First-principles data

| crystal | space group | functional | remark | result |
|---|---|---|---|---|
| TiTaIrPt5 | P4/mmm | DFT-r2SCAN | - | magnetic moment 0.00 μB per formula unit |
| chalcopyrite MgSiAs2 | - | DFT-r2SCAN | - | magnetic moment per formula unit 0.00 μB |
| CaHf2N3 | Fddd | DFT-r2SCAN | - | magnetic moment 0.00 μB/formula unit |
| Ta6IrSi2 | I4/mcm | DFT-PBE | - | total spin moment 0.00 μB per formula unit |
| MnWO4 | P2/c | r2SCAN+U | in its own antiferromagnetic order | total spin moment 0.00 μB per formula unit |
| pyrite-type MgTe2 | - | r2SCAN+rVV10 | - | magnetic moment 0.00 μB per formula unit |
| kagome-staircase Ni3V2O8 | - | r2SCANh | - | total magnetic moment per formula unit 2.00 μB |
| RbBiZnTe3 | Cmcm, orthorhombic | HSE06+D3 | - | magnetic moment per formula unit 0.00 μB |
| FrMnGaF6 | Imma | r2SCAN+U | - | total magnetic moment 0.00 μB per formula unit |
| ferruccite (NaBF4) | Cmcm | r2SCAN0 | - | total spin moment per formula unit 0.00 μB |
| DyAl3C3 | P63/mmc, hexagonal | DFT-r2SCAN | 4f moments left out | total magnetic moment 0.00 μB per formula unit |
| Gd2MgO4 | Cmce | DFT-r2SCAN | - | magnetic moment 0.00 μB/formula unit |
| TaIrCoAl | R3m | PBEsol+SOC | - | magnetic moment 0.00 μB per formula unit |
| PuSe | Pm-3m | DFT-PBEsol | another spin order may be lower | total magnetic moment per formula unit 5.91 μB |
| YSc2Rh | Pnma | DFT-PBEsol | - | net magnetic moment 0.00 μB per formula unit |
| Na5Mg4Au5Sc2Sn4O20 | P-1, triclinic | DFT-r2SCAN | - | total spin moment 0.00 μB per formula unit |
| Sc2HfTiIr4 | I4/mmm, tetragonal | DFT-r2SCAN | - | magnetic moment 0.00 μB/formula unit |
| Cd3Te2Cl2 | C2/c | r2SCAN+rVV10 | - | total spin moment 0.00 μB/formula unit |
| CaVO2 | R-3m | r2SCAN+U | - | net magnetic moment 0.00 μB per formula unit |
| Cr3GeN | Cmcm | DFT-r2SCAN | - | total magnetic moment 0.00 μB per formula unit |
| Fr2NaAlI6 | Fm-3m, cubic | r2SCAN+rVV10 | - | net moment per formula unit 0.00 μB |
| Y2BC2 | I4/mmm, tetragonal | DFT-r2SCAN | - | net moment per formula unit 0.00 μB |
| TiVS3Se | Cm, monoclinic | DFT-r2SCAN | another spin order may be lower | total magnetic moment per formula unit 1.10 μB |
| Co5Si | Amm2 | HISS | doubtful: the cell isn't fully relaxed; another spin order may be lower | magnetic moment 9.60 μB per formula unit |